Q: What does r²SCAN+rVV10 give for amorphous 88.3SiO2-11.7P2O5 (mol%) (remark: a learned potential made the glass)?
A: The density is 2.370 g/cm³, the Young's modulus is 67.813 GPa, the mean coordination of the cations is 4.016, the mean bond length is 1.606 Å and the formation energy is -2.806 eV/atom.

Q: What does r²SCAN give for Al2CTe [I-42d] (for T = 300 K)?
A: The median free path (heat carriers) is 190 nm, the median speed (heat carriers) is 3.3 km/s and the median lifetime (heat carriers) is 53 ps.

Q: What does r²SCAN+D4 give for Tl2BiP2S7 [C2/c]?
A: The formation energy is -0.5 eV per atom.

Task: estimate the SevenNet-l3i5 (machine-learned potential) result for La2Pd6Al [P-3m1] (remark: without LO-TO splitting).
Answer: highest zone-center phonon frequency 375 cm⁻¹